Calculated properties

HfZrO4 (space group Pc); MACE-MPA-0 (machine-learned potential); unit cell volume: 138.5 Å³; number of atoms in the cell: 12
Mo3Ru3Ga2 (space group R3m); HSE06; cell volume V (hexagonal axes, Z = 3): 341.9 Å³; volume per atom: 14.24 Å³
spinel Y2CdSe4 (space group Fd-3m); r²SCAN+rVV10; volume of the unit cell: 1594 Å³; number of formula units Z: 8
MgCdAs4 (space group F222); r²SCAN; unit cell volume: 595.7 Å³; number of atoms in the cell: 24
Cd2SnGeN4 (space group Pmn2_1); r²SCAN; conventional cell volume: 228.6 Å³; number of formula units Z: 2; volume per atom: 14.29 Å³
In4AuAs5 (space group Imm2); HSE06; volume of the conventional unit cell: 551.9 Å³; number of atoms in the cell: 20; volume per atom: 27.60 Å³
TiSi3C4 (space group Pmm2); MS1; unit-cell volume: 88.81 Å³; number of atoms in the cell: 8
Co2Ni (space group P-3m1); EAM (force field); cell volume V: 33.22 Å³; number of atoms in the cell: 3
Al2Cu (space group C2/c); HSE12; volume of the conventional unit cell (12 atoms): 176.2 Å³
OsTe2Cl12 (space group P-1); r²SCAN+rVV10; unit cell volume (Z = 1): 399.6 Å³
RuPt (space group Pm-3m); rSCAN; volume of the unit cell (2 atoms): 29.52 Å³
SnS (space group P21/m); r²SCAN+rVV10; cell volume: 97.02 Å³; number of formula units Z: 2; volume per atom: 24.25 Å³
W10O29 (space group P2/m); r²SCAN+U; unit cell volume (78 atoms): 1080 Å³
Ag3Cu2NiSn2 (space group Pmm2); LDA; volume of the conventional unit cell (8 atoms): 123.7 Å³; volume per atom: 15.46 Å³
Y3Ni6Si2 (space group Im-3m); SevenNet-0 (machine-learned potential); unit cell volume: 677.4 Å³; number of atoms in the cell: 44
TaWMo (space group Amm2); PBEsol; conventional cell volume (Z = 4): 193.6 Å³